First-principles data

Sc2S3 (space group No. 2), sulfur-site vacancy, 2i Wyckoff site with reduced coordinates (0.35, 0.22, 0.38) | DD-RSH-CAM (remark: further charges may be stable) | charge-state transition level (2+/+) referenced to the VBM: 2.48 eV | charge-state transition level (2+/+) under the CBM: 0.16 eV | charge-state transition level (+/0) referenced to the VBM: 2.60 eV | charge-state transition level (+/0) under the CBM: 0.04 eV
Mo3Hf4 (space group No. 166) | r2SCAN meta-GGA | volume: 18.8 Å³/atom
Be9Co2B (space group No. 160) | r2SCAN with the coupling to phonons | electronic specific heat coefficient γ calculated with r2SCAN: 6.50 mJ/(mol K²)
CuAu-type GaInAs2, defect pair of substitutional tellurium on the arsenic site and an indium-site vacancy, ordered alloy phase | r2SCAN meta-GGA | charge-state transition level (0/-) referenced to the VBM: 0.06 eV | charge-state transition level (-/2-) referenced to the VBM: 0.32 eV
RbBrCl6 (space group No. 12) | r2SCAN+rVV10 | electron effective mass in a direction tilted 24 degrees from the perpendicular to the ab plane: 0.60 m_0 | electron mass parallel to the b-axis: 0.67 m_0
Ru2MoMg (space group No. 225) | r2SCAN meta-GGA | Re εr at 633 nm wavelength: 25 | Im(ε) at 633 nm: 51
KBC (space group P63/mmc) | TM | lowest photon energy hν with α ≥ 10 μm⁻¹: 1.125 eV | optical reflectivity at a wavelength of 589 nm: 27.08 % | refractive index n (λ = 589 nm): 2.149 | extinction coefficient k at 589 nm: 1.368 | refractive index n (λ = 193 nm): 1.935 | extinction coefficient k at 193 nm: 0.964
AlNiTa (space group No. 187) | OFR2 | calculated energy gap: 0.00 eV
MnMgY2O6 (space group No. 12) | r2SCAN+U | maximum spin moment within an atomic sphere: 2.57 Bohr magnetons
CoK4O4 (space group No. 137) | r2SCAN+U | effective hole mass parallel to the ab plane: 26 m_0 | hole eff. mass (c direction): 35 m_0
cubic inverse perovskite Ca3SiO | r2SCAN+SOC (remark: The undoped crystal's own electrons and holes change the coefficient by 10 μV/K or more up to 10¹⁸ per cm³ at 300 K, up to 10¹⁹ at 600 K and up to 10¹⁹ at 900 K, and the second set's often at heavier doping and lower temperature too. Those values hang on the gap, and on giving electrons and holes the same relaxation time. r2SCAN usually makes a gap too narrow. HSE06 gives these bands a gap of 0.46 eV) | intrinsic Seebeck coefficient at room temperature: -45 μV/K | intrinsic Seebeck coefficient at 600 K: 22 μV/K | intrinsic Seebeck coefficient at 900 K: 44 μV/K
Ba2Te2O5 (space group No. 6) | r2SCAN meta-GGA | electron–LO-phonon coupling constant αe: 4.95 | conduction-band polaron binding energy: 174 meV | valence-band Fröhlich constant: 4.32 | polaron binding energy for holes: 147 meV | effective LO phonon energy ħω_LO: 32 meV
CaSeO4·2H2O (space group C2/c) | r2SCAN+rVV10 and r2SCAN | electron–LO-phonon coupling constant αe: 2.94 | conduction-band polaron binding energy: 173 meV | polaron effective mass m*p (electron): 1.1 m_0 | effective LO phonon energy ħω_LO: 57 meV
low quartz (SiO2), defect pair of substitutional arsenic on the silicon site and a fluorine interstitial | r2SCAN meta-GGA (remark: the host may rearrange around As_Si–F_i(-2)) | charge-state transition level (0/2-) referenced to the VBM: 4.62 eV
MgSc8C4 (space group No. 12) | r2SCAN meta-GGA | ΔEf: -0.51 eV/atom
SrLaGa2 (space group Amm2) | r2SCAN meta-GGA | incompressibility: 40 GPa
BaY2O4 (space group Fd-3m) | r2SCAN meta-GGA | wavenumber of the lowest-lying optical phonon at the Brillouin zone centre (negative if imaginary): 110.7 cm⁻¹ | one-third of the trace of the high-frequency dielectric tensor: 3.651 | isotropically averaged refractive index n(λ → ∞): 1.911 | birefringence (ne − no): 0.000
GaVMn2 (space group No. 225), (110) surface | r2SCAN meta-GGA | WF: 4.47 eV
Rh2NbYSb2 (space group No. 31) | r2SCAN+SOC (remark: The undoped crystal's own electrons and holes change the coefficient by 10 μV/K or more up to 10¹⁸ per cm³ at 600 K and up to 10¹⁹ at 900 K, and the second set's often at heavier doping and lower temperature too. Those values hang on the gap, and on giving electrons and holes the same relaxation time. HSE06 gives these bands a gap of 1.07 eV) | Sa (undoped, 600 K): 262 μV/K | Sa (undoped, 900 K): 157 μV/K | intrinsic b-axis thermopower at 600 K: -560 μV/K | intrinsic b-axis thermopower at 900 K: -278 μV/K | Seebeck coefficient Sc of the undoped material at 600 K: -222 μV/K | Seebeck coefficient Sc of the undoped material at 900 K: -221 μV/K
Al2InAs3 (space group No. 119) | r2SCAN meta-GGA (remark: without LO-TO splitting) | ω_max(Γ): 378 cm⁻¹
YW3B4 (space group Pmm2) | r2SCAN meta-GGA | mean imaginary part of the interband dielectric function from 800 to 2500 nm: 33
MgPbTeO6 (space group No. 102) | r2SCAN meta-GGA | incompressibility: 155 GPa
W2CuYO8 (space group No. 13) | HSE06 hybrid DFT | calculated energy gap: 2.12 eV
Y2Rh2ZnAl (space group Ibam) | r2SCAN meta-GGA | modulus of rigidity: 26.4 GPa | modulus of elasticity: 72.8 GPa | lateral contraction ratio ν: 0.38 | theoretical density: 6.84 g/cm³ | bulk modulus of elasticity: 101 GPa | elastic anisotropy index Aᵁ: 0.43
sinoite (Si2ON2), substitutional boron on the silicon site | DD-RSH-CAM (remark: further charges may be stable) | ZPL (e⁻ capture at q = 0): 5.89 eV | structural relaxation energy after a defect of charge 0 captures an electron: 1.23 eV | mean phonon energy ħω for electron capture at q = 0: 103 meV | lower-bound estimate of the Huang–Rhys parameter S for electron trapping in charge state 0: 11.9 | configuration-coordinate crossing-point barrier for electron capture by the 0 charge state: 4.40 eV | PL peak position for radiative electron capture by the 0 charge state: 4.65 eV
ScP5 (space group No. 11) | r2SCAN meta-GGA | incompressibility: 73 GPa
AgKIBr6 (space group No. 1) | r2SCAN+rVV10 | effective mass of electrons: 0.57 m_0
ZrScN2 (space group No. 141) | r2SCAN meta-GGA | incompressibility: 241 GPa
PdIr2O6 (space group P321) | r2SCAN meta-GGA | Ir–O nearest-neighbor distance: 1.96 Å | Pd–O nearest-neighbor distance: 1.99 Å
Ag8Se (space group No. 139) | r2SCAN+rVV10 | volume: 17.5 Å³/atom
CdSiSbAs (space group No. 24) | r2SCAN meta-GGA | theoretical density: 5.160 g/cm³ | avg. NN distance rNN: 2.517 Å | lattice parameter a: 6.074 Å | b lattice parameter: 6.208 Å | c-axis lattice parameter: 11.51 Å | average of the 2 shortest interatomic distances from the Sb site: 2.575 Å
Al2In2N3P (space group No. 160) | r2SCAN meta-GGA | density of states N(E) averaged over approximately EF ± 0.4 eV: 0.151 states/eV per atom